PET-OMat-S (machine-learned potential) predicts that Co3IrAl3Ga in Pmmm has a cell volume V of 98.37 Å³, a number of atoms in the cell of 8 and a volume per atom of 12.30 Å³.

GGA-PBEsol predicts that Pb₆Ge₄Se₄TeS₅ in Pm has a cell volume V (20 atoms) of 500.4 Å³ and a volume per atom of 25.02 Å³.

r²SCAN predicts that ZnPd₄MgSc₂ in R3̄m has a unit cell volume (hexagonal axes) of 391.0 Å³, a number of formula units Z of 3 and a volume per atom of 16.29 Å³.

PET-OMAD-S (machine-learned potential) predicts that AlInPSb in P3m1 has a volume of the unit cell of 107.1 Å³ and a number of formula units Z of 1.

GGA-PBEsol gives Mg₆SSe₅ in R3 a volume of the conventional unit cell (hexagonal axes, Z = 3) of 918.3 Å³.

r²SCAN+D3(BJ)-ATM gives TiMgN₂ in R3̄m a volume of the conventional unit cell (hexagonal axes, Z = 3) of 116.3 Å³.

PET-OMat-S (machine-learned potential) predicts that Cu₂NiSr in R3m has a cell volume V (hexagonal axes, 12 atoms) of 233.3 Å³.

GGA-PBEsol predicts that In2Ga3N2Sb3 in R3m has a cell volume (hexagonal axes) of 690.0 Å³ and a number of atoms in the cell of 30.

GGA-PBEsol predicts that InNi₅Te in P4/mmm has a conventional cell volume of 96.26 Å³ and a number of formula units Z of 1.

GGA-PBE gives HgRu₃C in Pm3̄m a volume of the conventional unit cell of 69.18 Å³ and a number of formula units Z of 1.

r²SCAN predicts that Ru₄Ba₇O₁₅Cl₂ in R3̄m has a unit cell volume (hexagonal axes) of 1515 Å³ and a number of formula units Z of 3.

r²SCAN+D3(BJ)-ATM predicts that Ag₄LiF₅ in I4/m has a volume of the conventional unit cell of 249.2 Å³ and a number of formula units Z of 2.